We ran PBEsol on SnNbTi2 [Cmcm] and found that its E_f is -0.38 eV atom⁻¹. When In4AuAg [P-3m1] (4 + 4 superlattice) is calculated with r2SCAN, the average volume per atom is 22.8 Å3/atom. We ran r2SCAN on In4PtRhSc2 [Amm2] and found that its ε_2^inter(0.5 eV) is 43, its ε_2^inter(0.75 eV) is 34, its ε_2^inter(1 eV) is 34, its ε_2^inter(1.25 eV) is 26, its ε_2^inter(1.5 eV) is 23 and its ε_2^inter(2 eV) is 17. When amorphous Ga–As–Te (14 at.% Ga, 7 at.% As and 79 at.% Te) is calculated with HSE06 (remark: a learned potential made the glass), the theoretical band gap excluding tail states is 1.245 eV. We ran optB88-vdW on hexagonal Laves phase Os2La and found that its total magnetic moment per atom is 0.00 μB per atom. We ran HSE06 + spin-orbit coupling on conduction electrons in WO3 [Pbcm] and found that its S at carrier concentration 1e+18 cm⁻³ and T = 600 K is -574 μV K⁻¹, its S at carrier concentration 1e+19 cm⁻³ and T = 600 K is -378 μV K⁻¹, its S at carrier concentration 1e+20 cm⁻³ and T = 600 K is -197 μV K⁻¹ and its S at carrier concentration 1e+21 cm⁻³ and T = 600 K is -63 μV K⁻¹. When CaPt2Au4 [I4/mmm] is calculated with r2SCAN, the ε_2^inter(3 eV) is 12 and the ε_2^inter(5 eV) is 6.3. We ran r2SCAN on TaLi4O5 [I4/m] and found that its E_f is -2.38 eV atom⁻¹. We ran r2SCAN on TaSc3Li4S8 [R-3m] and found that its size of the spin moment per tantalum atom with spin-orbit interaction included is 0.65 Bohr magnetons. When In4PdBa [Cmcm] is calculated with r2SCAN, the bandwidth of hyperbolic dispersion is 0.00 eV and the average imaginary part of the interband relative permittivity (800–2500 nm) is 51. We ran r2SCAN on DyNiIn [P-62m] (remark: metallic, and in good metals electrons carry most of the heat) and found that its bulk-to-shear modulus ratio is 3.28, its speed of sound (longitudinal) is 3.77 km/s, its S-wave velocity V_S is 1.75 km/s, its Debye velocity is 1.98 km/s, its Debye temperature T_D is 217 K and its minimum lattice contribution to the thermal conductivity is 0.55 W/(m·K). We ran r²SCAN+rVV10 on C6H8N2O6 [P-1] and found that its nearest-neighbour H–O distance is 0.97 Å, its nearest-neighbour C–H distance is 1.08 Å, its nearest-neighbour C–O distance is 1.22 Å and its nearest-neighbour C–N distance is 1.33 Å. When a (11-20)-oriented NaBS2 surface [R-3c] (top layer Na2S, then S, from the bulk band edges) is calculated with r2SCAN, the surface electron affinity is 1.81 eV. When Cu2Zn(SO3)2·2H2O [P21/c] is calculated with r2SCAN, the E_f is -1.09 eV atom⁻¹. When RbKCdBr4 [P21/m] is calculated with r²SCAN+rVV10, the energy above the ground-state hull is 41 meV per atom, the cohesive energy is 2.86 eV atom⁻¹ and the density is 3.73 g/cc. When Ba4PdAu [C2/c] is calculated with r²SCAN+rVV10, the volume scaling exponent of the magnetic moment is -1.93 and the bulk modulus of elasticity is 13.4 GPa. We ran Boltzmann equation in r²SCAN on TiSrTeO6 [P312] (temperature: 300) and found that its mean phonon thermal conductivity at 300 K calculated with the r2SCAN functional is 6.17 W/(m·K), its lowest principal lattice thermal conductivity at 300 K from the phonon Boltzmann equation with r2SCAN force constants is 4.18 W/(m·K), its κ_L,max/κ_L,min at 300 K (r2SCAN, BTE) is 1.71, its mean ratio of phonon line width to phonon frequency at 300 K (DFT-BTE, r2SCAN) is 1.70 % and its wave-like tunneling fraction of the lattice thermal conductivity at 300 K from the Boltzmann transport equation with r2SCAN is 3.00 %. We ran r2SCAN on Ba5Sc6O14 [Cmc21] and found that its elastic shear modulus is 17 GPa and its E is 48 GPa. We ran r²SCAN+rVV10 on Bi2Cd [I4122] and found that its elastic shear modulus is 8.2 GPa, its E is 22.7 GPa, its Poisson ratio (ν) is 0.38, its density is 8.64 g/cc and its bulk modulus of elasticity is 31.9 GPa. We ran r²SCAN+rVV10 on amorphous C52H48 at 1.716 g/cm³ (remark: a learned potential made the glass) and found that its harmonic vibrational heat capacity per unit mass at 100 K is 0.277 J g⁻¹ K⁻¹, its harmonic vibrational heat capacity per unit mass at 150 K is 0.478 J g⁻¹ K⁻¹, its harmonic vibrational heat capacity per unit mass at 200 K is 0.677 J g⁻¹ K⁻¹, its harmonic vibrational heat capacity per unit mass at 250 K is 0.879 J g⁻¹ K⁻¹, its harmonic vibrational heat capacity per unit mass at 300 K is 1.08 J g⁻¹ K⁻¹ and its harmonic vibrational heat capacity per unit mass at 400 K is 1.47 J g⁻¹ K⁻¹. When an Im-3m Cs(110)/R-3m PtTe(0001) junction is calculated with r²SCAN+rVV10, the separation work is 0.877 J/m², the shortest interatomic distance across the interface is 3.51 Å and the Φ(Cs) − Φ(PtTe) is -2.62 eV. We ran r²SCAN+U on AgCrF6 [P-1] and found that its average on-site force constant of Ag is 185 N/m, its average on-site force constant of Cr is 547 N/m and its average on-site force constant of F is 138 N/m. We ran r2SCAN on AgZn2GaSe4 [I-42m] and found that its r2SCAN-BTE phonon thermal conductivity at 300 K, maximised over all directions is 3.22 W/(m·K). When Ba4Sb2O [P4/nmm] is calculated with an optimally tuned hybrid (PBE-based), the tuned short-range Hartree–Fock exchange fraction is 34.4 % and the ⟨r²⟩ − ⟨r⟩² of the Wannier function used for tuning is 4.87 Å².